Formula  Symmetry  Case  Method  Remark  Result
SrGe4O9  P321  (10-10) surface, ending in GeO (out of GeO2) over O (out of GeO2) and O, from the bulk band edges  r²SCAN  -  surface ionization potential (IP) 8.3 eV
orthorhombic GdRuO$_{4}$(110) slab  Pca2$_{1}$  -  r²SCAN  -  surface ionization potential (IP) 5.7 eV
tetragonal MgCdS$_{2}$(100) slab  P$\bar{4}$m2  outermost layer MgCdS$_{2}$, subsurface MgCdS$_{2}$, from the bulk band edges  HSE  -  surface ionization potential (IP) 6.8 eV
orthorhombic K$_{3}$LiGe$_{2}$Si$_{2}$(001) slab  Pnma  -  r²SCAN  -  surface ionization potential (IP) 2.4 eV
P4O6  Cmcm  (110) surface  r²SCAN  -  surface ionization potential (IP) 7.1 eV
HfSn$_{4}$SSe$_{9}$  -  ultrathin sheet  MGGAC  -  ionization potential (IP) 6.7 eV
triclinic LiInNb$_{3}$Cl$_{9}$(001) slab  P$\bar{1}$  outermost layer In, subsurface Cl, from the bulk band edges  r²SCAN  -  surface ionization potential (IP) 5.1 eV
tetragonal RbNaS(100) slab  P4/nmm  d$_{slab}$ = 7.0 Å  SCAN  -  surface ionization potential (IP) 3.8 eV
monoclinic Sr$_{2}$Cu(PO$_{4}$)$_{2}$(310) slab  C2/m  outermost layer 2 O, subsurface O, from the bulk band edges  r²SCAN  -  surface ionization potential (IP) 7.0 eV
orthorhombic CaNiVO(PO$_{4}$)$_{2}$(100) slab  Pnma  outermost layer a half-occupied layer of O, subsurface P, Ca, O, O, a half-occupied layer of O and V, from the bulk band edges  r²SCAN+U  -  surface ionization potential (IP) 7.5 eV
orthorhombic Ag$_{3}$PS$_{4}$ (silver thiophosphate)  Pmn2$_{1}$  (010) slab  r²SCAN  -  surface ionization potential (IP) 5.7 eV
orthorhombic La$_{3}$InO$_{6}$(110) slab  Cmc2$_{1}$  outermost layer O, subsurface La, from the bulk band edges  r²SCAN  -  surface ionization potential (IP) 5.2 eV
cubic barium fluoride(110) slab  Fm$\bar{3}$m  outermost layer a half-occupied layer of BaF$_{2}$, subsurface BaF$_{2}$, from the bulk band edges  HSE  -  surface ionization potential (IP) 8.3 eV
GeSb$_{2}$Te$_{4}$ (GST124)  -  ultrathin sheet  r²SCAN  doubtful  ionization potential (IP) 5.2 eV
perovskite NaSbO3  Pnma  (001) surface  r²SCAN  -  surface ionization potential (IP) 7.0 eV
hexagonal BeTiN$_{2}$(10$\bar{1}$0) slab  P6$_{3}$mc  -  r²SCAN  -  surface ionization potential (IP) 5.7 eV
rhombohedral Ba$_{4}$HfO$_{6}$(01$\bar{1}$2) slab  R$\bar{3}$c  outermost layer O, subsurface 2 Ba, O, O, Ba and O, from the bulk band edges  r²SCAN  -  surface ionization potential (IP) 2.9 eV
monoclinic Ag$_{2}$HgSiSeS$_{3}$(010) slab  Pc  -  r²SCAN  -  surface ionization potential (IP) 5.8 eV
Ba2CaO2F2  I4/mmm  (101) surface, ending in CaO over F, from the bulk band edges  HSE  -  surface ionization potential (IP) 4.5 eV
rhombohedral ZnMn$_{3}$O$_{7}$(10$\bar{1}$4) slab  R$\bar{3}$  outermost layer O, subsurface O and Mn, from the bulk band edges  HSE  -  surface ionization potential (IP) 8.9 eV
Na2Zn3O2Se2  C2/c  (110) surface  r²SCAN  -  surface ionization potential (IP) 4.5 eV
monoclinic K$_{2}$Y$_{4}$Cu$_{4}$Se$_{9}$(20$\bar{1}$) slab  C2/m  outermost layer K, subsurface a half-occupied layer of Se, Se, Cu and YCu, from the bulk band edges  r²SCAN  -  surface ionization potential (IP) 3.1 eV
orthorhombic Ba$_{3}$Sb$_{2}$O(100) slab  Pbam  outermost layer Ba, subsurface Sb, from the bulk band edges  HSE  -  surface ionization potential (IP) 2.6 eV
anti-K2NiF4-type Ca$_{4}$Sb$_{2}$O(101) slab  -  outermost layer a half-occupied layer of CaO, subsurface Ca, from the bulk band edges  HSE  -  surface ionization potential (IP) 3.0 eV
TiSiO4  P-421m  (100) surface, 6.6 Å film  GGA-PBEsol  -  surface ionization potential (IP) 7.7 eV
orthorhombic BaCaZnBi$_{2}$(100) slab  Cmc2$_{1}$  d$_{slab}$ = 4.8 Å  vdW-DF3-opt1  -  surface ionization potential (IP) 3.5 eV
Sr2Co(BO3)2  C2/m  (11-2) surface, ending in O over O and Sr, from the bulk band edges  r²SCAN+U  -  surface ionization potential (IP) 5.1 eV
tetragonal MgNiO$_{2}$(101) slab  I4$_{1}$/amd  outermost layer MgO, subsurface NiO, from the bulk band edges  r²SCAN+U  -  surface ionization potential (IP) 5.1 eV
tetragonal TiGeVO$_{6}$(100) slab  P4$_{2}$nm  outermost layer 3 O, subsurface TiGeV, from the bulk band edges  r²SCAN+U  -  surface ionization potential (IP) 7.3 eV
chalcopyrite Ga$_{2}$AsP(001) slab  I$\bar{4}$2d  outermost layer a half-occupied layer of Ga, subsurface AsP, from the bulk band edges  HSE  -  surface ionization potential (IP) 5.1 eV
melilite-type barium magnesium disilicate(001) slab  -  outermost layer 2 Ba, subsurface 2 O, from the bulk band edges  HSE  -  surface ionization potential (IP) 4.0 eV
monoclinic Y$_{2}$MgHfO$_{6}$(111) slab  P2$_{1}$/c  outermost layer O, subsurface 2 O, O and O, from the bulk band edges  r²SCAN  -  surface ionization potential (IP) 7.0 eV